First-principles data

Formula  Symmetry  Method  Result
Hf3O8Ti  P-43m  PBE  unit cell volume 130.3 Å³; number of formula units Z 1
PbZnTe2  P-4m2  LDA  unit cell volume 139.3 Å³; number of formula units Z 1
B8Re2V5  Immm  PBE  unit cell volume 271.8 Å³; number of formula units Z 2; volume per atom 9.060 Å³
Br4Cl2LuY  C2  optB88-vdW  unit cell volume (16 atoms) 511.3 Å³; volume per atom 31.96 Å³
Al2Rh  Fm-3m  LDA  unit cell volume (Z = 4) 193.3 Å³
Ce2Ni7P4  Pmn21  r2SCAN  unit cell volume (Z = 2) 353.9 Å³
low quartz (O2Si)  -  PET-OMAD-S (machine-learned potential)  unit cell volume (9 atoms) 116.0 Å³
Ba2Ta2O7  C2/m  PBEsol  unit cell volume (22 atoms) 441.5 Å³; volume per atom 20.07 Å³